crystal & symmetry & system & method & remark & result \\
\hline
SrNd$_2$Te$_4$ & P2/m & - & r²SCAN+rVV10 & - & formation energy -1.77 eV per atom \\
a-O-La (40 at.% La, balance O) & - & $\mathrm{B_{La}}$, averaged over sites & r²SCAN & the same calculation in HSE06 failed its lab check; a learned potential made the glass & (+/0) donor level above the valence band 0.15 eV; (0/-) acceptor level above the valence band 3.23 eV \\
BaSc3InN2 & P4/nmm & - & r²SCAN & - & shear modulus 35 GPa; modulus of elasticity in tension 87 GPa \\
Y$_2$ScB$_6$ & Pbam & - & r²SCAN & - & B–B nearest-neighbor distance 1.75 Å; minimum Sc–B interatomic distance 2.46 Å; minimum Y–B interatomic distance 2.67 Å \\
TiCu2Au & F-43m & - & r²SCAN & - & plasma frequency 4.34 eV; v$_F$,rms 3.56 ×10⁵ m/s; λ × ρ$_0$ 10.1 ×10⁻¹⁶ Ω m² \\
In$_2$Se$_2$S & I4$_1$md & $\mathrm{Ho_{In}}$, at the chemical potential limit most favorable to the defect & r²SCAN+rVV10 with HSE06 band edges & - & formation energy with the Fermi level at midgap 1.55 eV \\
Cr$_6$CN$_2$ & P-31m & isolated Pt impurity & r²SCAN & it replaces Cr; with a chemical potential of 0.0 eV for the replaced atom & ΔH$_{sol}$ (elemental solute reference) 1.32 eV \\
R-3c Al2O3(0001) on P-1 In4Sn3O12(001) & - & - & r²SCAN+rVV10 & - & separation work 1.90 J m-2; shortest interatomic distance across the interface 1.77 Å; interface dipole (ID) 0.466 eV \\
SrMg$_5$Bi$_4$ & P-3m1 & T = 300 K & r²SCAN+rVV10 & - & lattice thermal conductivity along the a axis within a single 100 nm grain 1.1 W m⁻¹ K⁻¹; phonon thermal conductivity in the b direction inside one 100 nm grain 1.1 W m⁻¹ K⁻¹; intragranular κ$_{lat}$ along the c axis (grain size 100 nm) 0.85 W m⁻¹ K⁻¹ \\
Na2ZnSiO4 & Pna21 & - & r²SCAN & - & refractive index for polarisation parallel to the a-axis 1.629; index of refraction for b-polarized light 1.622; refractive index n$_c$ (E ∥ c) 1.612 \\
Hg$_2$MgSSe$_2$ & P-3m1 & - & GGA-PBEsol & - & formation energy -0.42 eV per atom \\
Ni$_9$Ga$_2$Sn & P4/mmm & - & r²SCAN & - & formation energy -0.22 eV per atom \\